Computed values

| Compound | Space group | Functional | Result |
|---|---|---|---|
| Na$_5$PbO$_5$ | #12 | r2SCAN | hull distance 70 meV per atom; cohesive energy per atom 3.37 eV atom⁻¹; electronic DOS g(E$_F$) 0.27 per eV per atom; bare linear specific-heat coefficient γ$_b$ 6.9 mJ/(mol K²); D$_{calc}$ 4.37 g/cm^3; formation energy E$_f$ calculated with spin–orbit coupling (SOC) -1.316 eV atom⁻¹ |
| Ta$_6$FeGa | #200 | r2SCAN | hull distance 74 meV per atom; cohesive energy per atom 6.97 eV atom⁻¹; electronic DOS g(E$_F$) 0.74 per eV per atom; bare linear specific-heat coefficient γ$_b$ 13.92 mJ/(mol K²); D$_{calc}$ 14.97 g/cm^3; formation energy E$_f$ calculated with spin–orbit coupling (SOC) -0.069 eV atom⁻¹ |
| Rb$_2$CoO$_3$ | #64 | r2SCAN+U | constant-volume heat capacity at 50 K 44.4 J/(mol K); constant-volume heat capacity at 100 K 79.8 J/(mol K); constant-volume heat capacity at 200 K 112.2 J/(mol K); constant-volume heat capacity at 298 K 126.6 J/(mol K); constant-volume heat capacity at 600 K 142.2 J/(mol K); constant-volume heat capacity at 1000 K 147.0 J/(mol K) |
| HfCoPtZn | #216 | r2SCAN | hull distance 27 meV per atom; cohesive energy per atom 5.21 eV atom⁻¹; electronic DOS g(E$_F$) 0.28 per eV per atom; bare linear specific-heat coefficient γ$_b$ 2.60 mJ/(mol K²); D$_{calc}$ 13.68 g/cm^3; formation energy E$_f$ calculated with spin–orbit coupling (SOC) -0.653 eV atom⁻¹ |